GGA-PBEsol predicts that Z phase (TaCrN) has a cell volume of 65.19 Å³ and a number of atoms in the cell of 6.
spline MEAM (force field) predicts that hexagonal diamond Si (space group P63/mmc) has a unit-cell volume of 80.27 Å³ and a number of atoms in the cell of 4.